r²SCAN predicts that Pd4InAl3 (space group R3) has a reflectance at a wavelength of 450 nm of 51 %, a reflectance at a wavelength of 550 nm of 47 %, a reflectance at a wavelength of 633 nm of 56 % and a reflectance at a wavelength of 650 nm of 56 %.
r²SCAN gives tetragonal InRh3Y4 (space group P4/mmm, No. 123) a reflectance at a wavelength of 450 nm of 40 %, a reflectance at a wavelength of 550 nm of 37 %, a reflectance at a wavelength of 633 nm of 43 % and a reflectance at a wavelength of 650 nm of 46 %.
r²SCAN gives hexagonal Ga9Fe2Ba (space group P6/mmm, No. 191) a reflectance at a wavelength of 450 nm of 59 %, a reflectance at a wavelength of 550 nm of 63 %, a reflectance at a wavelength of 633 nm of 61 % and a reflectance at a wavelength of 650 nm of 60 %.
r²SCAN predicts that tetragonal ZnCoFe2N (space group P4/mmm, No. 123) has a reflectance at a wavelength of 450 nm of 44 %, a reflectance at a wavelength of 550 nm of 47 %, a reflectance at a wavelength of 633 nm of 48 % and a reflectance at a wavelength of 650 nm of 47 %.
r²SCAN predicts that tetragonal SnGaLa6 (space group P4/mmm, No. 123) has a reflectance at a wavelength of 450 nm of 59 %, a reflectance at a wavelength of 550 nm of 64 %, a reflectance at a wavelength of 633 nm of 64 % and a reflectance at a wavelength of 650 nm of 64 %.
r²SCAN gives BaLaNi2P2 (space group P-3m1) a reflectance at a wavelength of 450 nm of 31 %, a reflectance at a wavelength of 550 nm of 37 %, a reflectance at a wavelength of 633 nm of 41 % and a reflectance at a wavelength of 650 nm of 44 %.
r²SCAN predicts that cubic CdNi4Tm (space group F-43m, No. 216) has a reflectance at a wavelength of 450 nm of 46 %, a reflectance at a wavelength of 550 nm of 62 %, a reflectance at a wavelength of 633 nm of 68 % and a reflectance at a wavelength of 650 nm of 69 %.
r²SCAN predicts that tetragonal AlIr2Mg3Li2 (space group P-4m2, No. 115) has a reflectance at a wavelength of 450 nm of 59 %, a reflectance at a wavelength of 550 nm of 62 %, a reflectance at a wavelength of 633 nm of 66 % and a reflectance at a wavelength of 650 nm of 66 %.